Simulation summary

Q: What does r²SCAN give for orthorhombic Lu₆Ba₄O₁₃ (Iba2)?
A: The unit cell volume (Z = 4) is 1524 Å³.

Task: estimate the vdW-DF-cx result for TaP (P-62m).
Answer: unit cell volume (Z = 3) 106.4 Å³

Task: estimate the MACE-MPA-0+D3(BJ) (machine-learned potential) result for rhombohedral BiSbTe₃ (R3m).
Answer: unit cell volume (hexagonal axes, Z = 3) 490.9 Å³ and volume per atom 32.73 Å³

Task: estimate the r²SCAN result for hexagonal PtLuP (P6̄m2).
Answer: unit cell volume 54.51 Å³, number of atoms in the cell 3 and volume per atom 18.17 Å³

Q: What does AM05 give for tetragonal MoCr₂O₉ (P4/mmm)?
A: The unit cell volume is 147.7 Å³, the number of atoms in the cell is 12 and the volume per atom is 12.31 Å³.

Task: estimate the SevenNet-0 (machine-learned potential) result for tetragonal PdPtFe₂ (P4/mmm).
Answer: unit cell volume 55.58 Å³ and number of formula units Z 1

Task: estimate the r2SCAN+U result for orthorhombic Pd₄NiO₅ (Cccm).
Answer: unit cell volume (Z = 4) 486.8 Å³ and volume per atom 12.17 Å³

Q: What does PBEsol give for tetragonal NbHfBa₂O₆ (P4/mmm)?
A: The unit cell volume (Z = 1) is 139.5 Å³.

Q: What does r2SCAN+U give for monoclinic Fe₂NiF₈ (C2/m)?
A: The unit cell volume (Z = 2) is 273.5 Å³.

Q: What does r²SCAN give for rhombohedral In₅AsSb₄ (R3m)?
A: The unit cell volume (hexagonal axes) is 1016 Å³ and the number of formula units Z is 3.

Task: estimate the r²SCAN result for tetragonal magnesium titanate (P4mm).
Answer: unit cell volume (5 atoms) 62.00 Å³

Q: What does LDA give for cubic lead telluride (Fm3̄m)?
A: The unit cell volume is 259.7 Å³, the number of formula units Z is 4 and the volume per atom is 32.47 Å³.